We ran r2SCAN on In2V2O7 (Fd-3m) (element: Li) and found that its calculated bandgap of the Li-filled structure is 0.50 eV.